Computed values

compound	space group	theory	phonon cutoff frequency [cm⁻¹]	highest zone-centre LO frequency [cm⁻¹]	average phonon frequency [cm⁻¹]	Debye temp. (from avg. phonon frequency) [K]	largest frequency gap in the phonon band structure [cm⁻¹]	vibrational zero-point energy [meV/atom]
BiInGa₂S₆	C2/c, No. 15	r²SCAN	397	397	193	369	9	35.8